LuPdCu3Sn (R3m) by r²SCAN → cell volume V (hexagonal axes, Z = 3) 283.3 Å³